Simulation summary

compound & symmetry & method & volume of the conventional unit cell (7 atoms) [Å³] \\
\hline
B6Nd & Pm-3m & r2SCANh & 70.14 \\